{"formula": "tetragonal GdSCl", "sg": "P4/nmm, tetragonal", "xc": "TASK", "largest single-site spin moment (m_max) [Bohr magnetons]": 6.775}
{"formula": "monoclinic AgNCO", "sg": "P2_1/m, monoclinic", "case": "Sb_O, 1 in every 8 substituted", "xc": "HSE06+D3(BJ)", "remark": "doubtful: the result may have an error that comes from the set-up or the analysis", "largest single-site spin moment (m_max) [Bohr magnetons]": 0.131}